PBEsol+DMFT run on IrRh (space group I41/amd) finished: coefficient of the T-linear term in the electronic heat capacity = 5.364 mJ/(mol K²)
PBEsol+DMFT run on VWAs8 (space group C2) finished: coefficient of the T-linear term in the electronic heat capacity = 8.41 mJ/(mol K²)
PBEsol+DMFT run on TiGe (space group P4/mmm) finished: coefficient of the T-linear term in the electronic heat capacity = 3.044 mJ/(mol K²)
PBEsol+DMFT run on Zr4Co3NiSi4 (space group I-42m), biaxial ε∥ = +0.5%, (001) plane finished: coefficient of the T-linear term in the electronic heat capacity = 69.23 mJ/(mol K²)
PBEsol+DMFT run on FeAsSb (space group P2/m) finished: coefficient of the T-linear term in the electronic heat capacity = 7.461 mJ/(mol K²)
PBEsol+DMFT run on NiCuAs (space group P4/nmm) finished: coefficient of the T-linear term in the electronic heat capacity = 5.097 mJ/(mol K²)
PBEsol+DMFT run on ZrTi2Te6 (space group P-31m), 2D sheet, layer count 1 finished: coefficient of the T-linear term in the electronic heat capacity = 13.050 mJ/(mol K²)
PBEsol+DMFT run on Ta2WTi (space group P4/mmm) finished: coefficient of the T-linear term in the electronic heat capacity = 16.040 mJ/(mol K²)